- SrAs (Immm): r2SCAN+rVV10 energy above the convex hull 92 meV/atom, cohesive energy of the solid 3.71 eV/atom, D_calc 4.18 g/cm³
- AgRhS2 (P21/m): DFT (r2SCAN) energy above the convex hull 0.0 meV/atom, cohesive energy of the solid 4.02 eV/atom, D_calc 5.90 g/cm³
- Ag3FeF8 (P1): DFT (r2SCAN) energy above the convex hull 71 meV/atom, cohesive energy of the solid 3.36 eV/atom, D_calc 4.48 g/cm³
- NaCuAl2Se4 (I-42m): DFT (r2SCAN) energy above the convex hull 77 meV/atom, cohesive energy of the solid 3.70 eV/atom, D_calc 3.98 g/cm³
- MgHfN2 (R-3m): DFT (r2SCAN) energy above the convex hull 13 meV/atom, cohesive energy of the solid 6.08 eV/atom, D_calc 8.54 g/cm³, formation energy per atom including spin-orbit coupling -1.665 eV/atom
- GaSeBr (Pmn21): r2SCAN+rVV10 energy above the convex hull 0.0 meV/atom, cohesive energy of the solid 3.23 eV/atom, D_calc 4.63 g/cm³; vs lab value: GaSeBr (phase not stated): density = 3.96 g/cm³
- LiUPuS4 (Imma): r2SCAN+rVV10 energy above the convex hull 90 meV/atom, cohesive energy of the solid 5.17 eV/atom, D_calc 5.64 g/cm³, formation energy per atom including spin-orbit coupling -1.795 eV/atom
- AlAsTe (Pca21): DFT (r2SCAN) energy above the convex hull 97 meV/atom, cohesive energy of the solid 3.27 eV/atom, D_calc 5.49 g/cm³, formation energy per atom including spin-orbit coupling -0.350 eV/atom
- C6H11NO (C2/c): r2SCAN+rVV10 energy above the convex hull 86 meV/atom, cohesive energy of the solid 4.45 eV/atom, D_calc 1.23 g/cm³
- Cs2Rb3UO6 (C2/m): DFT (r2SCAN) energy above the convex hull 57 meV/atom, cohesive energy of the solid 4.32 eV/atom, D_calc 5.28 g/cm³, formation energy per atom including spin-orbit coupling -2.184 eV/atom
- Tl4MoF7 (C2/m): r2SCAN+U energy above the convex hull 32 meV/atom, D_calc 7.02 g/cm³, formation energy per atom including spin-orbit coupling -2.141 eV/atom
- C44H32O2P2 (C2): r2SCAN+rVV10 energy above the convex hull 193 meV/atom, cohesive energy of the solid 5.35 eV/atom, D_calc 1.33 g/cm³